Calculated properties

Compound	Space group	Method	c_v at 298 K [J g⁻¹ K⁻¹]
Sr₃Ni₂O₆	R3̄c, No. 167	r2SCAN+U	0.468
α-GaO(OH)	-	r²SCAN	0.572
RbPbIO6	P6322	r²SCAN	0.335
Ba₂Y(BO₃)₂Cl	P2₁/m, No. 11	r²SCAN	0.416